First-principles data

At the DFT-r2SCAN level, cubic La12Co6Al (space group #204) shows a paramagnetic Curie temperature θ_p of 205 K.

At the r2SCAN+U+rVV10 level, triclinic CsCuCoBr5 (space group #2) shows a paramagnetic Curie temperature θ_p of -58 K.